Simulation summary

Cr2VSe4 (C2/m) by r2SCAN shifted to the HSE06 gap -> calculated offset of the absorption onset above the band gap 0.17 eV, threshold energy for direct absorption of 10 per micrometer 1.89 eV, direct contribution to the absorption coefficient at 589 nm 23 per μm, ideal solar conversion efficiency of a 0.5 micron thick PV cell without phonon-assisted absorption 28.1 %
Tb2S3 (Pnma) by r2SCAN shifted to the HSE06 gap (remark: 4f levels left out) -> calculated offset of the absorption onset above the band gap 0.72 eV, threshold energy for direct absorption of 10 per micrometer 2.79 eV, direct contribution to the absorption coefficient at 589 nm 1.3 per μm, ideal solar conversion efficiency of a 0.5 micron thick PV cell without phonon-assisted absorption 14.2 %
monoclinic Cr2K2Se6Ti (No. 12) by r2SCAN+rVV10 shifted to the HSE06 gap -> calculated offset of the absorption onset above the band gap 0.20 eV, threshold energy for direct absorption of 10 per micrometer 1.55 eV, direct contribution to the absorption coefficient at 589 nm 12 per μm, ideal solar conversion efficiency of a 0.5 micron thick PV cell without phonon-assisted absorption 27.5 %
monoclinic FeNa2O4Rh (No. 10) by r2SCAN+U shifted to the HSE06 gap -> calculated offset of the absorption onset above the band gap 0.02 eV, threshold energy for direct absorption of 10 per micrometer 3.02 eV, direct contribution to the absorption coefficient at 589 nm 0.00 per μm, ideal solar conversion efficiency of a 0.5 micron thick PV cell without phonon-assisted absorption 12.6 %
triclinic Al2Os3Si3 (No. 2) by r2SCAN shifted to the HSE06 gap -> calculated offset of the absorption onset above the band gap 0.06 eV, threshold energy for direct absorption of 10 per micrometer 1.81 eV, direct contribution to the absorption coefficient at 589 nm 14 per μm, ideal solar conversion efficiency of a 0.5 micron thick PV cell without phonon-assisted absorption 30.3 %
monoclinic Te4Ti2V (No. 8) by r2SCAN shifted to the HSE06 gap -> calculated offset of the absorption onset above the band gap 0.21 eV, threshold energy for direct absorption of 10 per micrometer 0.77 eV, direct contribution to the absorption coefficient at 589 nm 36 per μm, ideal solar conversion efficiency of a 0.5 micron thick PV cell without phonon-assisted absorption 11.1 %
ZrSnSe4 (Cmc21) by r2SCAN+rVV10 shifted to the HSE06 gap -> calculated offset of the absorption onset above the band gap 0.48 eV, threshold energy for direct absorption of 10 per micrometer 2.10 eV, direct contribution to the absorption coefficient at 589 nm 10 per μm, ideal solar conversion efficiency of a 0.5 micron thick PV cell without phonon-assisted absorption 19.7 %
BiCrPoO6 (P-31c) by r2SCAN shifted to the HSE06 gap -> calculated offset of the absorption onset above the band gap 0.04 eV, threshold energy for direct absorption of 10 per micrometer 1.67 eV, direct contribution to the absorption coefficient at 589 nm 45 per μm, ideal solar conversion efficiency of a 0.5 micron thick PV cell without phonon-assisted absorption 30.9 %
rhombohedral O12ReTm6 (No. 148) by r2SCAN shifted to the HSE06 gap (remark: 4f levels left out) -> calculated offset of the absorption onset above the band gap 0.15 eV, threshold energy for direct absorption of 10 per micrometer 4.04 eV, direct contribution to the absorption coefficient at 589 nm 0.019 per μm, ideal solar conversion efficiency of a 0.5 micron thick PV cell without phonon-assisted absorption 8.9 %
LaAu2O4 (I41/a) by r2SCAN shifted to the HSE06 gap -> calculated offset of the absorption onset above the band gap 0.05 eV, threshold energy for direct absorption of 10 per micrometer 2.04 eV, direct contribution to the absorption coefficient at 589 nm 12 per μm, ideal solar conversion efficiency of a 0.5 micron thick PV cell without phonon-assisted absorption 22.6 %
rhombohedral InO6ScTl2 (No. 146) by r2SCAN shifted to the HSE06 gap -> calculated offset of the absorption onset above the band gap 0.36 eV, threshold energy for direct absorption of 10 per micrometer 3.00 eV, direct contribution to the absorption coefficient at 589 nm 0.00 per μm, ideal solar conversion efficiency of a 0.5 micron thick PV cell without phonon-assisted absorption 13.0 %
β-GeMn2O4 by r2SCAN+U shifted to the HSE06 gap -> calculated offset of the absorption onset above the band gap 1.35 eV, threshold energy for direct absorption of 10 per micrometer 4.33 eV, direct contribution to the absorption coefficient at 589 nm 0.00 per μm, ideal solar conversion efficiency of a 0.5 micron thick PV cell without phonon-assisted absorption 2.5 %
tetragonal OTeTh (No. 129) by r2SCAN shifted to the HSE06 gap -> calculated offset of the absorption onset above the band gap 0.25 eV, threshold energy for direct absorption of 10 per micrometer 2.56 eV, direct contribution to the absorption coefficient at 589 nm 7.2 per μm, ideal solar conversion efficiency of a 0.5 micron thick PV cell without phonon-assisted absorption 24.4 %
monoclinic ordered Rb0.5K1.5ZnPb (No. 6) by r2SCAN shifted to the HSE06 gap -> calculated offset of the absorption onset above the band gap 0.35 eV, threshold energy for direct absorption of 10 per micrometer 1.56 eV, direct contribution to the absorption coefficient at 589 nm 59 per μm, ideal solar conversion efficiency of a 0.5 micron thick PV cell without phonon-assisted absorption 10.1 %
monoclinic Bi2Ca2O2S3 (No. 12) by r2SCAN shifted to the HSE06 gap -> calculated offset of the absorption onset above the band gap 0.09 eV, threshold energy for direct absorption of 10 per micrometer 3.14 eV, direct contribution to the absorption coefficient at 589 nm 0.00 per μm, ideal solar conversion efficiency of a 0.5 micron thick PV cell without phonon-assisted absorption 13.2 %
monoclinic Cu2PaRb2Se4 (No. 12) by r2SCAN+rVV10 shifted to the HSE06 gap -> calculated offset of the absorption onset above the band gap 0.32 eV, threshold energy for direct absorption of 10 per micrometer 3.48 eV, direct contribution to the absorption coefficient at 589 nm 0.39 per μm, ideal solar conversion efficiency of a 0.5 micron thick PV cell without phonon-assisted absorption 16.1 %
triclinic TlC3H2S (No. 2) by r2SCAN shifted to the HSE06 gap -> calculated offset of the absorption onset above the band gap 0.18 eV, threshold energy for direct absorption of 10 per micrometer 2.83 eV, direct contribution to the absorption coefficient at 589 nm 0.00 per μm, ideal solar conversion efficiency of a 0.5 micron thick PV cell without phonon-assisted absorption 10.9 %
Bi2CdO2Se2 (P42/nmc) by r2SCAN shifted to the HSE06 gap + SOC -> calculated offset of the absorption onset above the band gap 0.31 eV, threshold energy for direct absorption of 10 per micrometer 2.29 eV, direct contribution to the absorption coefficient at 589 nm 3.9 per μm, ideal solar conversion efficiency of a 0.5 micron thick PV cell without phonon-assisted absorption 21.9 %
BaMgBiH (P3m1) by r2SCAN shifted to the HSE06 gap + SOC -> calculated offset of the absorption onset above the band gap 0.26 eV, threshold energy for direct absorption of 10 per micrometer 2.20 eV, direct contribution to the absorption coefficient at 589 nm 8.8 per μm, ideal solar conversion efficiency of a 0.5 micron thick PV cell without phonon-assisted absorption 21.2 %
rhombohedral Br2Pr (No. 160) by r2SCAN+rVV10 shifted to the HSE06 gap (remark: 4f levels left out) -> calculated offset of the absorption onset above the band gap 0.84 eV, threshold energy for direct absorption of 10 per micrometer 1.93 eV, direct contribution to the absorption coefficient at 589 nm 13 per μm, ideal solar conversion efficiency of a 0.5 micron thick PV cell without phonon-assisted absorption 10.2 %
monoclinic FeNiO8P2 (No. 11) by r2SCAN+U shifted to the HSE06 gap -> calculated offset of the absorption onset above the band gap 0.04 eV, threshold energy for direct absorption of 10 per micrometer 1.51 eV, direct contribution to the absorption coefficient at 589 nm 26 per μm, ideal solar conversion efficiency of a 0.5 micron thick PV cell without phonon-assisted absorption 31.2 %
K2Hg3Te2 (C2/m) by r2SCAN+rVV10 shifted to the HSE06 gap -> calculated offset of the absorption onset above the band gap 0.19 eV, threshold energy for direct absorption of 10 per micrometer 1.43 eV, direct contribution to the absorption coefficient at 589 nm 20 per μm, ideal solar conversion efficiency of a 0.5 micron thick PV cell without phonon-assisted absorption 15.0 %
monoclinic MnNpSe3Tl (No. 11) by r2SCAN+rVV10 shifted to the HSE06 gap -> calculated offset of the absorption onset above the band gap 0.33 eV, threshold energy for direct absorption of 10 per micrometer 1.91 eV, direct contribution to the absorption coefficient at 589 nm 19 per μm, ideal solar conversion efficiency of a 0.5 micron thick PV cell without phonon-assisted absorption 20.8 %
monoclinic CdCl6RbRu (No. 5) by r2SCAN+rVV10 shifted to the HSE06 gap -> calculated offset of the absorption onset above the band gap 0.02 eV, threshold energy for direct absorption of 10 per micrometer 3.95 eV, direct contribution to the absorption coefficient at 589 nm 1.4 per μm, ideal solar conversion efficiency of a 0.5 micron thick PV cell without phonon-assisted absorption 10.8 %
tetragonal HfLa2N2Te2 (No. 139) by r2SCAN shifted to the HSE06 gap -> calculated offset of the absorption onset above the band gap 0.44 eV, threshold energy for direct absorption of 10 per micrometer 2.23 eV, direct contribution to the absorption coefficient at 589 nm 7.8 per μm, ideal solar conversion efficiency of a 0.5 micron thick PV cell without phonon-assisted absorption 23.4 %
Ca5MnP4 (Cm) by r2SCAN shifted to the HSE06 gap -> calculated offset of the absorption onset above the band gap 0.16 eV, threshold energy for direct absorption of 10 per micrometer 2.56 eV, direct contribution to the absorption coefficient at 589 nm 0.47 per μm, ideal solar conversion efficiency of a 0.5 micron thick PV cell without phonon-assisted absorption 17.4 %
monoclinic La2NdRb3Te6 (No. 12) by r2SCAN+rVV10 shifted to the HSE06 gap (remark: 4f levels left out) -> calculated offset of the absorption onset above the band gap 0.58 eV, threshold energy for direct absorption of 10 per micrometer 2.83 eV, direct contribution to the absorption coefficient at 589 nm 0.00 per μm, ideal solar conversion efficiency of a 0.5 micron thick PV cell without phonon-assisted absorption 6.5 %
RaYAgS3 (C2/m) by r2SCAN+rVV10 shifted to the HSE06 gap -> calculated offset of the absorption onset above the band gap 0.69 eV, threshold energy for direct absorption of 10 per micrometer 3.48 eV, direct contribution to the absorption coefficient at 589 nm 0.010 per μm, ideal solar conversion efficiency of a 0.5 micron thick PV cell without phonon-assisted absorption 10.8 %
rhombohedral AsCaIMg (No. 166) by r2SCAN+rVV10 shifted to the HSE06 gap -> calculated offset of the absorption onset above the band gap 0.93 eV, threshold energy for direct absorption of 10 per micrometer 3.80 eV, direct contribution to the absorption coefficient at 589 nm 0.00 per μm, ideal solar conversion efficiency of a 0.5 micron thick PV cell without phonon-assisted absorption 1.1 %
triclinic I10PtY6 (No. 2) by r2SCAN+rVV10 shifted to the HSE06 gap -> calculated offset of the absorption onset above the band gap 0.14 eV, threshold energy for direct absorption of 10 per micrometer 1.44 eV, direct contribution to the absorption coefficient at 589 nm 12 per μm, ideal solar conversion efficiency of a 0.5 micron thick PV cell without phonon-assisted absorption 28.1 %
β-Ag8Se6Sn by r2SCAN shifted to the HSE06 gap -> calculated offset of the absorption onset above the band gap 0.12 eV, threshold energy for direct absorption of 10 per micrometer 2.45 eV, direct contribution to the absorption coefficient at 589 nm 6.9 per μm, ideal solar conversion efficiency of a 0.5 micron thick PV cell without phonon-assisted absorption 25.0 %
monoclinic Br2CdS2Sn2 (No. 12) by r2SCAN+rVV10 shifted to the HSE06 gap -> calculated offset of the absorption onset above the band gap 0.32 eV, threshold energy for direct absorption of 10 per micrometer 3.34 eV, direct contribution to the absorption coefficient at 589 nm 0.00 per μm, ideal solar conversion efficiency of a 0.5 micron thick PV cell without phonon-assisted absorption 8.2 %